r2SCAN+rVV10 gives Pr2Cd3Sb4 (Cmc21) a conventional cell volume of 3946 Å³ and a number of formula units Z of 16.
r2SCAN+D3(BJ) gives C6H5BrN2 (P-1, #2) a conventional cell volume (Z = 2) of 339.5 Å³ and a volume per atom of 12.13 Å³.
PBEsol gives AlTe (Fm-3m) a conventional cell volume of 193.8 Å³ and a number of formula units Z of 4.
PBEsol gives NaLiMgTe2 (Cm, #8) a conventional cell volume (10 atoms) of 275.2 Å³.
r2SCAN gives MoNb (Fd-3m, #227) a conventional cell volume of 266.2 Å³ and a number of formula units Z of 8.
PBEsol gives LaAgOS (Cmme, #67) a conventional cell volume of 302.6 Å³, a number of atoms in the cell of 16 and a volume per atom of 18.91 Å³.
PET-MAD-S 1.6 (machine-learned potential) predicts that rock-salt CaO has a conventional cell volume (8 atoms) of 110.5 Å³.
HSE06 predicts that ordered Rb0.5Li0.5Cl (P4/nmm, #129) has a conventional cell volume (8 atoms) of 212.1 Å³.
r2SCAN predicts that LuNi2Si2 (I4/mmm, #139) has a conventional cell volume of 142.5 Å³ and a number of atoms in the cell of 10.
PBEsol predicts that LaFe2Si2 (I4/mmm, #139) has a conventional cell volume (10 atoms) of 157.2 Å³.
r2SCAN gives SrYO(BO3) (Pnma, #62) a conventional cell volume (Z = 4) of 383.3 Å³ and a volume per atom of 13.69 Å³.
PET-OMAD-S (machine-learned potential) predicts that MgAgIn (F-43m, #216) has a conventional cell volume of 270.6 Å³ and a number of formula units Z of 4.
r2SCAN gives Mn2RhPd2 (Cmmm) a conventional cell volume (20 atoms) of 288.2 Å³.
r2SCAN+U predicts that GdCuO3 (R-3c, #167) has a conventional cell volume (hexagonal axes, 30 atoms) of 326.4 Å³.
MACE-MPA-0 (machine-learned potential) predicts that W3MoCu2Co10 (P4/mmm, #123) has a conventional cell volume (16 atoms) of 189.5 Å³ and a volume per atom of 11.84 Å³.
MACE-MPA-0 (machine-learned potential) predicts that InSb (P4/nmm, #129) has a conventional cell volume (4 atoms) of 124.8 Å³.